First-principles data

1. AuGa (Pnma): DFT-PBEsol net magnetic moment μ 0.00 μ_B/atom
2. InNb₆V (Pm-3): DFT-r2SCAN e-ph coupling constant 0.551, electron mean free path λ (300 K) 2.626 nm
3. LuHf2ON3 (Cmcm): DFT-r2SCAN bulk modulus B 221 GPa
4. Sr3Mn2Cu2Sb4 (P-3m1): r2SCAN+rVV10 shortest Cu–Sb bond length 2.61 angstrom, shortest Mn–Sb bond length 2.71 angstrom, shortest Sr–Sb bond length 3.33 angstrom